Crystal & Symmetry & Case & Theory & Remark & Result \\
\hline
zinc-blende InP & - & indium-site magnesium adjacent to indium-site zinc & HSE & shallow levels aren't counted & most positive stable charge state 0 e; most negative stable charge state -2 e \\
diamond cubic Si & Fd-3m & In on Si's site next to interstitial O & HSE & shallow levels aren't counted & most positive stable charge state 1 e; most negative stable charge state -1 e \\
wurtzite GaN & P63mc & O on N's site next to interstitial H & HSE & shallow levels aren't counted & most positive stable charge state 2 e; most negative stable charge state 0 e \\
InGaZnO4 & P2/m & Si on Ga's site next to Zn on Ga's site, an ordered alloy & HSE & shallow levels aren't counted & most positive stable charge state 1 e; most negative stable charge state 0 e \\
monoclinic HfO$_{2}$ & - & hafnium-site lanthanum adjacent to lithium in an interstitial position & HSE & shallow levels aren't counted & most positive stable charge state 2 e \\
cubic Y$_{2}$O$_{3}$ & - & oxygen divacancy & HSE & shallow levels aren't counted & most positive stable charge state 4 e; most negative stable charge state -1 e \\
cubic GaP & - & phosphorus-site nitrogen adjacent to phosphorus-site oxygen & HSE & shallow levels aren't counted & most positive stable charge state 1 e; most negative stable charge state -1 e \\
anatase (TiO$_{2}$) & - & titanium-site aluminum adjacent to titanium-site niobium & HSE & the host may rearrange around Al_Ti–Nb_Ti(+2); shallow levels aren't counted & most positive stable charge state 2 e \\
2H-WS$_{2}$ & #194 & tungsten-site rhenium & HSE & the donor level of Re_W is probably too deep; shallow levels aren't counted & most positive stable charge state 1 e; most negative stable charge state -1 e \\
β-Ga$_{2}$O$_{3}$ & - & gallium-site lithium adjacent to gallium-site tin & HSE & shallow levels aren't counted & most positive stable charge state 2 e; most negative stable charge state -1 e \\
2H-MoS2 & P63/mmc & N on S's site next to Se on S's site & HSE & shallow levels aren't counted & most positive stable charge state 0 e \\